Within DFT (r2SCAN), InGe3N3 (space group #148) is found to have a net magnetic moment per formula unit of 0.00 μB.
Within DFT (r2SCAN), Li3Mg2OsO6 (space group C2/m) is found to have a net magnetic moment per formula unit of 0.00 μB.
Within DFT (r2SCAN), RaBaN2H2 (space group #99) is found to have a net magnetic moment per formula unit of 0.00 μB.
RbIn5S8 (space group #12) was studied in r2SCANh, where its net magnetic moment per formula unit equals 0.00 μB.
Within DFT (PBEsol), MoFeIrGe (space group #160) is found to have a net magnetic moment per formula unit of 0.00 μB.
Within r2SCAN+D4, HgBrF (space group #164) is found to have a net magnetic moment per formula unit of 0.00 μB.
Within r2SCAN+U, NaFeCl4 (space group P212121) is found to have a net magnetic moment per formula unit of 0.00 μB.
Within PBEsol+SOC, Ti2MoCr (space group #225) (remark: not the ground state) is found to have a net magnetic moment per formula unit of 2.50 μB.